Computed values

MoSi (space group P4/nmm, no. 129) by r²SCAN (remark: metallic, and in good metals electrons carry most of the heat) -> κ_el at 300 K from the Wiedemann–Franz relation 45 W/(m·K), bulk-to-shear modulus ratio 1.48, v_l 7.75 km/s, transverse sound velocity 4.62 km/s, Debye velocity 5.12 km/s, Debye temperature T_D 633 K, minimum phonon thermal conductivity 1.6 W/(m·K)
ZnGeAsP (space group I2₁2₁2₁, no. 24) by HSE06+D3 -> calculated direct band gap 1.82 eV, volumetric mass density 4.92 g/cm^3, decomposition energy (negative if stable) 6 meV/atom
Au₂GeP₃ (space group Pc, no. 7) by r²SCAN -> average volume per atom 19.3 Å^3/atom
NiPtSb (space group P2₁/m, no. 11) by r²SCAN -> magnitude of the Sb quadrupole coupling constant 73.4 MHz, highest Sb NQR frequency 21.0 MHz